First-principles data

tetragonal Y3ZrRh4 (space group P4/mmm); DFT (r2SCAN); E above hull 8 meV/atom; cohesive energy Ec 5.84 eV per atom; N(EF) 0.50 per eV per atom; γ_bare 9.44 mJ/(mol K²); mass per unit volume 8.23 g cm⁻³
monoclinic Pd5As (space group C2/m); DFT (r2SCAN); E above hull 0.0 meV/atom; cohesive energy Ec 4.17 eV per atom; N(EF) 0.49 per eV per atom; γ_bare 6.96 mJ/(mol K²); mass per unit volume 11.12 g cm⁻³; vs experiment: Pd5As (monoclinic): density 11.37 g/cm³ (single crystal, calculated from X-ray cell, X-ray diffraction)
rhombohedral Fe5Co2 (space group R-3m); DFT (r2SCAN); E above hull 0.0 meV/atom; cohesive energy Ec 4.83 eV per atom; N(EF) 0.29 per eV per atom; γ_bare 4.76 mJ/(mol K²); mass per unit volume 8.19 g cm⁻³
monoclinic MoZn (space group P21/m); DFT (r2SCAN); E above hull 98 meV/atom; cohesive energy Ec 3.51 eV per atom; N(EF) 0.40 per eV per atom; γ_bare 1.88 mJ/(mol K²); mass per unit volume 9.10 g cm⁻³
La3Pd7P4 (space group C2/m); DFT (r2SCAN); E above hull 60 meV/atom; cohesive energy Ec 4.92 eV per atom; N(EF) 0.31 per eV per atom; γ_bare 10.2 mJ/(mol K²); mass per unit volume 8.20 g cm⁻³
HfPt7Si2 (space group I4/mmm); DFT (r2SCAN); E above hull 5 meV/atom; cohesive energy Ec 6.50 eV per atom; N(EF) 0.22 per eV per atom; γ_bare 5.1 mJ/(mol K²); mass per unit volume 16.94 g cm⁻³; heat of formation with spin-orbit effects included -0.911 eV per atom
monoclinic MoCrAs3 (space group C2/m); DFT (r2SCAN); E above hull 88 meV/atom; cohesive energy Ec 3.78 eV per atom; N(EF) 0.45 per eV per atom; γ_bare 5.30 mJ/(mol K²); mass per unit volume 7.25 g cm⁻³
orthorhombic Y4CCl6 (space group Pbam); r²SCAN+rVV10; E above hull 0.0 meV/atom; cohesive energy Ec 5.19 eV per atom; N(EF) 0.31 per eV per atom; γ_bare 7.9 mJ/(mol K²); mass per unit volume 3.28 g cm⁻³
orthorhombic MgIr3 (space group Imm2); DFT (r2SCAN); E above hull 0.0 meV/atom; cohesive energy Ec 6.05 eV per atom; N(EF) 0.43 per eV per atom; γ_bare 4.04 mJ/(mol K²); mass per unit volume 17.34 g cm⁻³; heat of formation with spin-orbit effects included -0.274 eV per atom
tetragonal YInBi2 (space group P4/mmm); r²SCAN+rVV10; E above hull 150 meV/atom; cohesive energy Ec 3.46 eV per atom; N(EF) 0.56 per eV per atom; γ_bare 5.28 mJ/(mol K²); mass per unit volume 9.26 g cm⁻³; heat of formation with spin-orbit effects included -0.433 eV per atom
trigonal ZrNb3In2C2 (space group P3m1); DFT (r2SCAN); E above hull 13 meV/atom; cohesive energy Ec 6.23 eV per atom; N(EF) 0.33 per eV per atom; γ_bare 6.24 mJ/(mol K²); mass per unit volume 7.91 g cm⁻³
orthorhombic NbMoC (space group Fdd2); DFT (r2SCAN); E above hull 85 meV/atom; cohesive energy Ec 6.92 eV per atom; N(EF) 0.46 per eV per atom; γ_bare 3.24 mJ/(mol K²); mass per unit volume 8.46 g cm⁻³
monoclinic La4GePS2 (space group P2/m); r²SCAN+rVV10; E above hull 12 meV/atom; cohesive energy Ec 5.80 eV per atom; N(EF) 0.27 per eV per atom; γ_bare 5.04 mJ/(mol K²); mass per unit volume 5.49 g cm⁻³
ZrFe4Cu (space group F-43m); DFT (r2SCAN); E above hull 128 meV/atom; cohesive energy Ec 4.70 eV per atom; N(EF) 0.40 per eV per atom; γ_bare 5.70 mJ/(mol K²); mass per unit volume 7.70 g cm⁻³
hexagonal AcFePdH6 (space group P-6m2); DFT (r2SCAN); E above hull 37 meV/atom; cohesive energy Ec 3.26 eV per atom; N(EF) 0.45 per eV per atom; γ_bare 9.54 mJ/(mol K²); mass per unit volume 7.32 g cm⁻³; heat of formation with spin-orbit effects included -0.332 eV per atom
cubic ScNiPtZn (space group F-43m); DFT (r2SCAN); E above hull 76 meV/atom; cohesive energy Ec 4.67 eV per atom; N(EF) 0.57 per eV per atom; γ_bare 5.36 mJ/(mol K²); mass per unit volume 10.26 g cm⁻³; heat of formation with spin-orbit effects included -0.697 eV per atom
orthorhombic WRh2Cu (space group Pmmn); DFT (r2SCAN); E above hull 40 meV/atom; cohesive energy Ec 5.84 eV per atom; N(EF) 0.42 per eV per atom; γ_bare 3.92 mJ/(mol K²); mass per unit volume 13.82 g cm⁻³; heat of formation with spin-orbit effects included -0.152 eV per atom
tetragonal NiRh4AuGa2 (space group P4/mmm); DFT (r2SCAN); E above hull 102 meV/atom; cohesive energy Ec 4.74 eV per atom; N(EF) 0.65 per eV per atom; γ_bare 12.32 mJ/(mol K²); mass per unit volume 12.04 g cm⁻³; heat of formation with spin-orbit effects included -0.306 eV per atom
tetragonal Ta2VCo9 (space group P4/mmm); DFT (r2SCAN); E above hull 33 meV/atom; cohesive energy Ec 5.33 eV per atom; N(EF) 0.56 per eV per atom; γ_bare 15.7 mJ/(mol K²); mass per unit volume 11.32 g cm⁻³; heat of formation with spin-orbit effects included -0.070 eV per atom
tetragonal La4ScAg (space group P4/mmm); DFT (r2SCAN); E above hull 39 meV/atom; cohesive energy Ec 3.83 eV per atom; N(EF) 0.93 per eV per atom; γ_bare 13.20 mJ/(mol K²); mass per unit volume 6.00 g cm⁻³
tetragonal FeNi5As (space group P4/mmm); DFT (r2SCAN); E above hull 43 meV/atom; cohesive energy Ec 4.54 eV per atom; N(EF) 0.31 per eV per atom; γ_bare 5.11 mJ/(mol K²); mass per unit volume 8.48 g cm⁻³
cubic Fe2HfSb (space group Fm-3m); DFT (r2SCAN); E above hull 219 meV/atom; cohesive energy Ec 4.65 eV per atom; N(EF) 0.29 per eV per atom; γ_bare 2.76 mJ/(mol K²); mass per unit volume 11.3 g cm⁻³; heat of formation with spin-orbit effects included -0.092 eV per atom
orthorhombic Sc4MnAl3 (space group Pmmm); DFT (r2SCAN); E above hull 33 meV/atom; cohesive energy Ec 4.15 eV per atom; N(EF) 0.58 per eV per atom; γ_bare 11.04 mJ/(mol K²); mass per unit volume 3.39 g cm⁻³
tetragonal AgAu2Zn2 (space group P4/mbm); DFT (r2SCAN); E above hull 24 meV/atom; cohesive energy Ec 2.70 eV per atom; N(EF) 0.24 per eV per atom; γ_bare 2.85 mJ/(mol K²); mass per unit volume 12.84 g cm⁻³; heat of formation with spin-orbit effects included -0.176 eV per atom